Simulation summary

## cubic Pt6InSb (Fm-3m, #225)
DFT-r2SCAN results
unit cell volume: 522.9 Å³
number of atoms in the cell: 32